r²SCAN predicts that VNi4Pt3 (space group I4/mmm) has a formation energy of -0.22 eV/atom.